First-principles data

Formula & Symmetry & Case & Functional & Result \\
\hline
RbEuS$_{2}$ & R$\bar{3}$m & 151Eu Mössbauer resonance & r2SCAN+rVV10 & isomeric shift of Eu referred to EuF$_{3}$ -2.0 mm/s \\
EuGa$_{2}$Br$_{8}$ & C2/m & 151Eu Mössbauer resonance & r2SCAN+rVV10 & isomeric shift of Eu referred to EuF$_{3}$ -14.0 mm/s; signed quadrupole coupling constant (QCC) of Eu 9.76 mm/s; main component V$_{zz}$ of the EFG tensor at Eu 7.77 ×10²¹ V/m²; (V$_{xx}$ − V$_{yy}$)/V$_{zz}$ at the Eu site 0.94 \\
Ca$_{2}$EuCu$_{2}$O$_{4}$Cl$_{2}$ & I4/mmm & 151Eu Mössbauer resonance & DFT (r2SCAN) & isomeric shift of Eu referred to EuF$_{3}$ -5.2 mm/s \\
LiEuGdS$_{3}$ & C2/m & 151Eu Mössbauer resonance & DFT (r2SCAN) & isomeric shift of Eu referred to EuF$_{3}$ -11.4 mm/s; signed quadrupole coupling constant (QCC) of Eu 6.94 mm/s; main component V$_{zz}$ of the EFG tensor at Eu 5.52 ×10²¹ V/m²; (V$_{xx}$ − V$_{yy}$)/V$_{zz}$ at the Eu site 0.43 \\